Simulation summary

hexagonal LaPd₃Ni₂ [P6/mmm, no. 191] was studied in N12, where its cell volume V (Z = 1) equals 99.02 Å³.
δ′-NbN [P63/mmc] was studied in PET-OMAD-S (machine-learned potential), where its cell volume V equals 41.80 Å³ and its number of formula units Z equals 2.